r2SCAN+rVV10 with HSE06 band edges predicts that interstitial Si in 2H-WSe2 (P63/mmc) (remark: further charges may be stable) has a (+2/0) charge transition level above the VBM of 0.73 eV, a (+2/0) charge transition level below the CBM of 0.77 eV, an acceptor ionization energy (0/-1) of 0.77 eV, a (0/-1) charge transition level below the CBM of 0.73 eV, a (-1/-2) charge transition level above the VBM of 0.86 eV and a (-1/-2) charge transition level below the CBM of 0.64 eV.